Ca3ZrSn2O9 [Cmmm] was studied in MACE-MPA-0 (machine-learned potential), where its cell volume equals 414.9 Å³ and its number of atoms in the cell equals 30.
Within r²SCAN+rVV10, SnO [Pbcm] is found to have a cell volume of 141.8 Å³ and a number of formula units Z of 4.